Simulation summary

crystal  symmetry  case  method  result
Gd5O12Ru2  #12  -  r²SCAN  isochoric heat capacity (50 K) 61 J/(mol K); isochoric heat capacity (100 K) 158 J/(mol K); isochoric heat capacity (200 K) 304 J/(mol K); isochoric heat capacity (298 K) 376 J/(mol K); isochoric heat capacity (600 K) 445 J/(mol K); isochoric heat capacity (1000 K) 464 J/(mol K)
Ba2CuNRu  #123  -  r²SCAN+rVV10  energy above hull 133 meV/atom; cohesive energy 4.26 eV/atom; states at Fermi level 0.40 per eV per atom; unenhanced Sommerfeld coefficient 4.75 mJ/(mol K²); density 6.20 g/cm³
stannite-type Cu2SiTe4Zn  -  -  r²SCAN, harmonic, at constant volume  harmonic heat capacity at 298 K by r2SCAN 189.6 J/(mol K)
Fe4Mn  #69  -  r²SCAN  energy above hull 86 meV/atom; cohesive energy 4.29 eV/atom; states at Fermi level 0.78 per eV per atom; unenhanced Sommerfeld coefficient 9.15 mJ/(mol K²); density 7.64 g/cm³
La6SiAs2Te3  C2/m  -  r²SCAN+rVV10  energy above hull 1 meV/atom; cohesive energy 5.39 eV/atom; states at Fermi level 0.39 per eV per atom; unenhanced Sommerfeld coefficient 11.0 mJ/(mol K²); density 6.07 g/cm³; formation energy with spin-orbit coupling -1.737 eV/atom
lanthanum dicyanamide (LaC6N9)  #63  -  r²SCAN  isochoric heat capacity (50 K) 64 J/(mol K); isochoric heat capacity (100 K) 136 J/(mol K); isochoric heat capacity (200 K) 210 J/(mol K); isochoric heat capacity (298 K) 251 J/(mol K); isochoric heat capacity (600 K) 315 J/(mol K); isochoric heat capacity (1000 K) 354 J/(mol K)
LaNPdSi  #129  -  PBEsol+DMFT  electronic heat capacity coefficient γ 3.748 mJ/(mol K²)
LuOs2Si2  #139  -  r²SCAN, quasi-harmonic to first order, at constant pressure, with the electrons' part, if any  heat capacity at constant pressure at 300 K by r2SCAN 113.0 J/(mol K)
La2Ni5Zn5  #47  -  r²SCAN  energy above hull 31 meV/atom; cohesive energy 3.54 eV/atom; states at Fermi level 0.62 per eV per atom; unenhanced Sommerfeld coefficient 17.6 mJ/(mol K²); density 7.90 g/cm³
GaNSnY4  #63  -  r²SCAN  energy above hull 54 meV/atom; cohesive energy 4.97 eV/atom; states at Fermi level 0.10 per eV per atom; unenhanced Sommerfeld coefficient 1.68 mJ/(mol K²); density 5.44 g/cm³; formation energy with spin-orbit coupling -1.065 eV/atom
B20 chromium monogermanide (CrGe)  #198  under 6 GPa pressure  PBEsol+DMFT  electronic heat capacity coefficient γ 11.548 mJ/(mol K²)
PdTi  #123  (110) surface plane, 3.9 Å thick  PBEsol+DMFT  electronic heat capacity coefficient γ 17.044 mJ/(mol K²)
CuNi3P4Sr2  #115  -  r²SCAN  energy above hull 56 meV/atom; cohesive energy 4.28 eV/atom; states at Fermi level 0.47 per eV per atom; unenhanced Sommerfeld coefficient 11.2 mJ/(mol K²); density 5.70 g/cm³
BrPaSe  #59  -  r²SCAN+rVV10  energy above hull 96 meV/atom; cohesive energy 5.20 eV/atom; states at Fermi level 0.44 per eV per atom; unenhanced Sommerfeld coefficient 3.15 mJ/(mol K²); density 7.23 g/cm³; formation energy with spin-orbit coupling -1.517 eV/atom
NbPSe  #129  -  PBEsol+DMFT  electronic heat capacity coefficient γ 3.981 mJ/(mol K²)
Ru5SnTi4  #123  -  r²SCAN  energy above hull 56 meV/atom; cohesive energy 6.05 eV/atom; states at Fermi level 0.15 per eV per atom; unenhanced Sommerfeld coefficient 3.5 mJ/(mol K²); density 9.15 g/cm³; formation energy with spin-orbit coupling -0.704 eV/atom